First-principles data

PBEsol+DMFT predicts that Y3NiLiCuAl3 (space group P-62c) has an electronic heat capacity coefficient γ of 17.073 mJ/(mol K²).

PBEsol+DMFT predicts that monoclinic Ru₂CaS₅O (space group Cm) (+2% uniaxial strain along [100]) has an electronic heat capacity coefficient γ of 10.584 mJ/(mol K²).